According to r²SCAN, CaLuNi in Cmcm has an E_form of -0.25 eV per atom. At the GGA-PBEsol level, Mg4TeSe3 in Cm shows an E_form of -1.10 eV per atom. According to SevenNet-0 (machine-learned potential), CeO₄Sn in C2/c has an E_form of -2.52 eV per atom. According to r²SCAN+U, FeF₃ (iron(III) fluoride) in P6₃/mcm has an E_form of -2.38 eV per atom. Experimentally, FeF3 (R-3c) has a formation enthalpy of -1042 kJ/mol (298 K). According to r²SCAN, Cd₂GeLi in Fm3̄m has an E_form of 0.01 eV per atom. According to r²SCAN, H₂PdRb₂ in Fdd2 has an E_form of -0.26 eV per atom. According to DFT-LDA, CoNiSi4 in R-3m (remark: doubtful: it includes the strain energy of another functional's geometry) has an E_form of -0.57 eV per atom. According to r²SCAN, Zr2Se in Pnnm has an E_form of -1.06 eV per atom. At the r²SCAN+rVV10 level, GaNaSSe in Ima2 shows an E_form of -1.04 eV per atom. At the r²SCAN level, La2ScTiO6 in P21/c shows an E_form of -3.67 eV per atom. According to GGA-PBEsol, HfPb₅TaTe in P4/nmm has an E_form of -0.15 eV per atom. According to r²SCAN, CuFeO₃SSr₂ in P4/nmm has an E_form of -2.11 eV per atom. At the r²SCAN level, Li₂NPt in P3̄m1 shows an E_form of -0.43 eV per atom. At the r²SCAN level, Be₂CaCu₂Pd in Imma (no spin) shows an E_form of -0.28 eV per atom. At the r²SCAN+rVV10 level, F₆MgPb₂ in P3̄ shows an E_form of -2.99 eV per atom. According to r²SCAN, LiMoO₆Ta in P2₁/c has an E_form of -2.52 eV per atom. According to r²SCAN+rVV10, H₆O₆SiZn in P2₁ has an E_form of -1.57 eV per atom. At the r²SCAN level, BaGaMg in Pnma shows an E_form of -0.33 eV per atom. According to r²SCAN, Al₂CrSe₄ in I4̄ has an E_form of -0.86 eV per atom. At the r²SCAN+rVV10 level, BrCl₄Sc in C2/c shows an E_form of -1.68 eV per atom. According to r²SCAN, ScTa4N5 in I4/m has an E_form of -1.32 eV per atom. At the r²SCAN level, AsSTh₂ in R3̄m shows an E_form of -1.82 eV per atom. At the r²SCAN level, Ba2SbO4 in C2/m shows an E_form of -2.39 eV per atom. At the GGA-PBE level, AgGeSr in Pnma shows an E_form of -0.43 eV per atom.